{"formula": "ZnGaAlS4", "sg": "I-4", "case": "at 1 GPa", "xc": "PBEsol", "electron effective mass m* [m_0]": 0.28}
{"formula": "triclinic KTe₂F₉", "sg": "P1̄", "xc": "r2SCAN+rVV10", "electron effective mass m* [m_0]": 9.30}
{"formula": "orthorhombic KAuCO₃", "sg": "Ibca", "xc": "r²SCAN", "electron effective mass m* [m_0]": 1.90}
{"formula": "monoclinic Ag₃NbI₂F₆", "sg": "C2/m", "xc": "r²SCAN", "electron effective mass m* [m_0]": 19.00}
{"formula": "monoclinic K₂Mn₃S₄", "sg": "P2/c", "xc": "r²SCAN", "electron effective mass m* [m_0]": 5.80}
{"formula": "monoclinic CdSbO₂I", "sg": "P2₁/m", "xc": "r²SCAN", "electron effective mass m* [m_0]": 0.51}
{"formula": "tetragonal La₂Hf₂O₅Te₂", "sg": "I4/mmm", "xc": "r2SCAN+rVV10", "electron effective mass m* [m_0]": 0.55}
{"formula": "rhombohedral Al₄SiGe₃O₁₄", "sg": "R3̄m", "xc": "LDA", "electron effective mass m* [m_0]": 0.31}
{"formula": "trigonal CaGaSnH", "sg": "P3m1", "xc": "r²SCAN", "electron effective mass m* [m_0]": 0.29}
{"formula": "CsRbCd2F6", "sg": "P4/mmm", "xc": "r²SCAN", "electron effective mass m* [m_0]": 0.44}
{"formula": "tetragonal CdMgTiSe₄", "sg": "I4̄", "xc": "SG4", "electron effective mass m* [m_0]": 0.61}
{"formula": "trigonal K₂TcF₆", "sg": "P3̄m1", "xc": "r²SCAN", "electron effective mass m* [m_0]": 30.00}
{"formula": "monoclinic LiAgPuS₃", "sg": "P2₁/m", "xc": "r²SCAN", "electron effective mass m* [m_0]": 16.00}
{"formula": "tetragonal Cs₄TlBr₅", "sg": "I4", "xc": "r2SCAN+rVV10", "electron effective mass m* [m_0]": 0.75}
{"formula": "PbBi2CdO6", "sg": "R3", "xc": "r²SCAN", "electron effective mass m* [m_0]": 2.60}
{"formula": "monoclinic Rb₃Tl₂PuO₆", "sg": "C2/m", "xc": "r²SCAN", "electron effective mass m* [m_0]": 6.90}
{"formula": "Hf2SSe3", "sg": "P3m1", "xc": "r2SCAN+D3(BJ)", "electron effective mass m* [m_0]": 0.51}
{"formula": "cubic K₃AsS₃", "sg": "P2₁3", "xc": "r2SCAN+rVV10", "electron effective mass m* [m_0]": 14.00}
{"formula": "chalcopyrite CdSnP₂", "case": "biaxially strained by +1% in the (100) plane", "xc": "r²SCAN", "electron effective mass m* [m_0]": 0.07, "observed": "unstrained CdSnP2 (I-42d): electron mass = 0.035 m_e (density-of-states)"}
{"formula": "C8H16MnN8O6", "sg": "P21/c", "xc": "r2SCAN+rVV10", "electron effective mass m* [m_0]": 6.20}
{"formula": "orthorhombic ScSbO₄", "sg": "Cmmm", "xc": "r²SCAN", "electron effective mass m* [m_0]": 0.38}
{"formula": "NdCuS2", "sg": "P21/c", "xc": "r²SCAN", "electron effective mass m* [m_0]": 0.48}
{"formula": "orthorhombic (NH₄)₂PO₃F", "sg": "Pna2₁", "xc": "r2SCAN+rVV10", "electron effective mass m* [m_0]": 0.54}
{"formula": "Na3RhF6", "sg": "P21/c", "xc": "r²SCAN", "electron effective mass m* [m_0]": 12.00}